La3Sc (Pm-3m) by PBEsol with the coupling to phonons -> γ 24.78 mJ/(mol K²)
SrAu3Be (P4mm) by PBEsol with the coupling to phonons -> γ 5.79 mJ/(mol K²)
Lu2RhIr (Fm-3m) by PBEsol with the coupling to phonons -> γ 3.28 mJ/(mol K²)
half-Heusler ZrRuSb by PBEsol with the coupling to phonons -> γ 17.34 mJ/(mol K²)
LaPdHg (P-62m) by PBEsol with the coupling to phonons -> γ 7.56 mJ/(mol K²)
MgRh6P4 (P-6m2) by PBEsol with the coupling to phonons -> γ 14.44 mJ/(mol K²)
YGe2 (Cmcm) by PBEsol with the coupling to phonons -> γ 4.57 mJ/(mol K²)
BaSrHg (I4mm) by PBEsol with the coupling to phonons -> γ 8.61 mJ/(mol K²)